Calculated properties

Task: estimate the r2SCAN+U result for V_Fe⁰ in Sr4Fe4O11 [Cmmm] (Wyck. 4h, x/a = 0.25, y/b = 0, z/c = 0.5, Fe-rich chemical potentials).
Answer: net magnetic moment change Δμ 6 Bohr magnetons

Task: estimate the r2SCAN meta-GGA result for V_Si⁰ in CdZnSi2As4 [I-4] (silicon-rich environment, lattice site 2d at (x, y, z) = (0, 0.5, 0.75)) (remark: ends as another defect, in which one As atom has moved into the empty site).
Answer: net magnetic moment change Δμ 0.0 Bohr magnetons

Q: What does r2SCAN meta-GGA give for v_Sr⁰ in SrBi6V4O20 [P-1] (in the strontium-rich limit)?
A: The net magnetic moment change Δμ is 0.0 Bohr magnetons.

Q: What does r2SCAN meta-GGA give for a neutral Zr vacancy in Ba4Zr3TiO12 [I4mm] (site 4b at 0 0.5 0.25, Zr-rich)?
A: The net magnetic moment change Δμ is 0.0 Bohr magnetons.

Task: estimate the r2SCAN+U result for V_O⁰ in BaCo2(P2O7)2 [P-1] (Wyckoff 2i, x = 0.44, y = 0.02, z = 0.22, oxygen-rich growth).
Answer: net magnetic moment change Δμ 0.0 Bohr magnetons

Q: What does r2SCAN+U give for V_Fe⁰ in double perovskite Ca2FeWO6 (in the iron-rich limit)?
A: The net magnetic moment change Δμ is 4 Bohr magnetons.

Task: estimate the r2SCAN meta-GGA result for V_Ti⁰ in monoclinic Ba2TiO4 (in the titanium-rich limit).
Answer: net magnetic moment change Δμ 0.0 Bohr magnetons

Q: What does r2SCAN+U give for V_In⁰ in hexagonal MnInO3 [P6_3cm] (Wyckoff position 4b at (1/3, 2/3, 0.26), in the In-rich limit)?
A: The net magnetic moment change Δμ is -3 Bohr magnetons.

Task: estimate the r2SCAN meta-GGA result for V_Si⁰ in Hf3SiO8 [I-42m] (in the silicon-rich limit).
Answer: net magnetic moment change Δμ 0.0 Bohr magnetons

Q: What does r2SCAN+U give for a neutral O vacancy in Ni2V2O7 [P21/c] (site 4e at 0.32 0.63 0.65, O-rich)?
A: The net magnetic moment change Δμ is 2 Bohr magnetons.